Mg2AlSbO6 (R3)
functional: r²SCAN
ordinary refractive index: 1.838
n (E ∥ c): 1.838

LaPd₃(100) (Pm3̄m)/PbZrO₃(001) (Pbam) stack
functional: r2SCAN+rVV10
minimum interfacial distance: 2.53 Å
interface dipole potential: 0.69 eV

CdSiSb2 (I-42d), temperature: 300
functional: r²SCAN
highest principal lattice thermal conductivity (LTC) at 300 K from an r2SCAN phonon BTE calculation: 6.31 W/(m·K)
direction-averaged phonon thermal conductivity of the isotopically pure crystal at 300 K from the Boltzmann transport equation with r2SCAN: 6.23 W/(m·K)
Γ_4ph/Γ_total of heat-carrying phonons at 300 K (r2SCAN, BTE): 18.4 %
phonon mean free path at 50% cumulative lattice thermal conductivity at 300 K (BTE, r2SCAN): 187.1 nm
r2SCAN phonon thermal conductivity in the a direction at 300 K from Boltzmann transport theory: 6.31 W/(m·K)
r2SCAN lattice thermal conductivity κL in the b direction at 300 K from the phonon Boltzmann equation: 6.31 W/(m·K)

rhombohedral Ga₆PdRhBa₂ (R3̄m)
functional: r²SCAN
real dielectric function ε1(633 nm): 3.3
imaginary part of the dielectric function at 633 nm: 21

rhombohedral CdHg₄SeTe₄ (R3m)
functional: Stillinger-Weber (force field)
C44: 14.49 GPa
Voigt-Reuss-Hill Poisson ratio ν_VRH: 0.337
polycrystalline longitudinal sound velocity: 2.924 km s⁻¹
transverse wave speed cT in a polycrystalline solid: 1.451 km s⁻¹
θD^el: 151.8 K

chalcopyrite AlGaAs₂ (I4̄2d), O at the As position
functional: r2SCAN with HSE06 band edges
zero-phonon line for electron capture in charge state 0: 1.14 eV
Franck–Condon shift for electron capture at charge 0: 0.81 eV
⟨ħω⟩ (e⁻ capture, initial q = 0): 18 meV
S (Huang–Rhys, lower bound) for e⁻ capture at q = 0: 44.2
classical electron capture barrier for charge state 0: 0.03 eV

orthorhombic Nb₂NiO₆ (Pbcn)
functional: HSE
computed energy gap: 4.28 eV
lab value: band gap 2.2 eV (columbite-type orthorhombic)

BN (F-43m), +1.6% biaxial strain in the (110) plane
functional: r²SCAN
strain energy: 9.058 meV atom⁻¹
average in-plane stress (σxx + σyy)/2 (tensile > 0): 15.65 GPa